Simulation summary

zinc polonide (ZnPo) [P63mc], biaxially strained by +1% in the (0001) plane by r2SCAN => strain component in the direction normal to (0001) -0.530 %
Cr2Co3Sn2 [R3m], biaxially strained by +2% in the (0001) plane by PBEsol => strain component in the direction normal to (0001) -1.470 %
BiTeF [P63mc], biaxially strained by +2% in the (0001) plane by r2SCAN => strain component in the direction normal to (0001) -2.644 %
Ga2AlNP2 [P3m1], biaxially strained by +3% in the (0001) plane by r2SCAN => strain component in the direction normal to (0001) -1.298 %
Hf3S4SeTe [P3m1], biaxially strained by -0.8% in the (0001) plane by r²SCAN+D3(BJ) => strain component in the direction normal to (0001) 0.407 %